Compound & Space group & Method & Remark & Result \\
\hline
Ni5Fe & P-62m & PBEsol+SOC & another spin order may be lower & net moment 5.65 μB per formula unit \\
marokite (Mn2CaO4) & - & DFT-r2SCAN & - & total spin moment per formula unit 0.00 μB \\
FeSi-type manganese monosilicide & - & r2SCAN+D4 & - & net magnetic moment 2.0 μB/formula unit \\
Cs3W2Cl9 & P-3m1 & r2SCAN+U+rVV10 & - & total magnetic moment 0.00 μB/formula unit \\
Ni4GdGe & Cmmm & DFT-PBEsol & another spin order may be lower & net moment 7.08 μB per formula unit \\
NiMgSi & P4/nmm & DFT-r2SCAN & - & total spin moment per formula unit 0.00 μB \\
RhIrSrO6 & P312 & DFT-PBEsol & other calculations of this phase find no net moment & total spin moment 1.44 μB/formula unit \\
CrFBr2 & Immm & TM & other calculations of this phase find no net moment & net moment 3.0 μB per formula unit \\
copper chromium disulfide & R3m & DFT (LDA) & other calculations of this phase find no net moment & net moment 3.00 μB per formula unit \\
Hf2Ba3GeO9 & P-3m1 & DFT-r2SCAN & - & magnetic moment per formula unit 0.00 μB \\
AgPt4 & R-3m & DFT-r2SCAN & - & total magnetic moment 0.00 μB per formula unit \\
VHfS4 & P2/m & rVV10 & - & magnetic moment 1.01 μB/formula unit \\